Within r2SCAN, GeLi<sub>2</sub>Se<sub>2</sub>Sr<sub>3</sub> (space group P-3m1) is found to have a conventional cell volume of 211.5 Å³, a number of atoms in the cell of 8 and a volume per atom of 26.44 Å³.
Within PBEsol, body-centered cubic Ag is found to have a conventional cell volume of 33.49 Å³ and a number of atoms in the cell of 2.
Y2Ti3MnAl4C2 (space group Fmmm) was studied in PBEsol (remark: not the ground state), where its conventional cell volume (48 atoms) equals 778.1 Å³.
Within r2SCAN, AgBaIrNi (space group R3m) is found to have a conventional cell volume (hexagonal axes) of 270.6 Å³ and a number of atoms in the cell of 12.